CdBi$_2$PbO$_6$ (space group R3); GGA-PBEsol; cell volume V (hexagonal axes, Z = 3) 453.1 Å³
KBiHf$_2$O$_6$ (space group Amm2); GGA-PBEsol; unit cell volume 278.4 Å³; number of formula units Z 2; volume per atom 13.92 Å³
Na2CoNiO4 (space group C2/m); MACE-MPA-0 (machine-learned potential); unit cell volume 163.7 Å³; number of formula units Z 2
Zr4PdAu (space group I422); DFT-LDA; unit cell volume 234.7 Å³; number of atoms in the cell 12; volume per atom 19.56 Å³
PbSi$_7$C$_8$ (space group Pm); GGA-PBEsol; cell volume (16 atoms) 178.5 Å³; volume per atom 11.16 Å³
TiCuZnIn (space group F$\bar{4}$3m); r2SCAN meta-GGA; conventional cell volume (Z = 4) 250.8 Å³
A-type lutetium oxide (space group P$\bar{3}$m1); MACE-MPA-0 (machine-learned potential); unit cell volume (Z = 1) 63.48 Å³
alpha-lithium oxide; r2SCAN meta-GGA; volume of the conventional unit cell (Z = 4) 95.64 Å³
chalcopyrite AgAlS2 (space group I-42d); PET-MAD-S 1.6+D3(BJ) (machine-learned potential); unit cell volume 334.3 Å³; number of formula units Z 4
Pd$_2$CuSn (space group Fm$\bar{3}$m); BEEF-vdW; unit cell volume (Z = 4) 259.9 Å³
Ca$_{12}$V$_7$TcO$_{32}$ (space group P1); r2SCAN meta-GGA; unit cell volume 663.5 Å³; number of formula units Z 1
RbAuGeS$_3$ (space group C2/m); r2SCAN+rVV10; conventional cell volume 657.8 Å³; number of atoms in the cell 24
wurtzite zinc oxide; GGA-PBEsol; volume of the conventional unit cell (4 atoms) 47.43 Å³
Cu$_2$HgGeS$_2$Se$_2$ (space group Fmm2); r2SCAN meta-GGA; volume of the conventional unit cell 688.5 Å³; number of formula units Z 4
NbOs$_2$ (space group Fd$\bar{3}$m); PET-OMat-S (machine-learned potential); unit cell volume 390.3 Å³; number of atoms in the cell 24; volume per atom 16.26 Å³
InLiO (space group P4/mmm); PET-OMAD-S (machine-learned potential); conventional cell volume (3 atoms) 39.70 Å³
NbN (niobium nitride) (space group I4$_1$md); GGA-PBEsol; conventional cell volume 85.20 Å³; number of formula units Z 4
FeGa$_3$N$_4$ (space group P3m1); r2SCAN meta-GGA; unit cell volume 91.04 Å³; number of formula units Z 1
Rb$_2$LuGaBr$_6$ (space group R$\bar{3}$); WC; cell volume V (hexagonal axes) 1045 Å³; number of formula units Z 3
AuLi$_4$ (space group I4/mmm); HSE06 hybrid DFT; volume of the conventional unit cell (Z = 2) 174.2 Å³
ordered Mg$_{0.75}$Zn$_{0.25}$O (space group Imm2); PET-MAD-S 1.6+D3(BJ) (machine-learned potential); unit cell volume (16 atoms) 174.6 Å³
NbIrSn (space group F$\bar{4}$3m); DFT-LDA; unit cell volume 231.8 Å³; number of formula units Z 4
Cu2PbTe3 (space group Cm); PET-MAD-S 1.6 (machine-learned potential); volume of the conventional unit cell 359.7 Å³; number of formula units Z 2
Cd2Zn5S4Se3 (space group R3m); r2SCAN meta-GGA; unit cell volume (hexagonal axes, Z = 3) 945.2 Å³
PS (space group C2/m); rVV10; unit-cell volume 182.7 Å³; number of formula units Z 4
MgZnO$_2$ (space group Cm); rigid-ion Morse (force field); unit cell volume 189.5 Å³; number of formula units Z 4
Hf$_3$ZrS$_8$ (space group P$\bar{3}$m1); BEEF-vdW; volume of the conventional unit cell 291.5 Å³; number of formula units Z 1; volume per atom 24.29 Å³
rock-salt BaO (space group Fm-3m); HSE06 hybrid DFT; cell volume V (8 atoms) 169.3 Å³; volume per atom 21.16 Å³
CdInGaO4 (space group Cmcm); r2SCAN meta-GGA; conventional cell volume 359.2 Å³; number of atoms in the cell 28
ThNBr (thorium nitride bromide) (space group P4/nmm); optB88-vdW; cell volume (6 atoms) 129.1 Å³; volume per atom 21.52 Å³
Zn$_2$Sc$_2$S$_2$Se$_3$ (space group P$\bar{3}$m1); PET-MAD-S 1.6+D3(BJ) (machine-learned potential); cell volume V 207.9 Å³; number of atoms in the cell 9
Sc$_2$(SeO$_3$)$_3$·3H$_2$O (space group R3c); r2SCAN meta-GGA; volume of the conventional unit cell (hexagonal axes, 138 atoms) 1684 Å³; volume per atom 12.20 Å³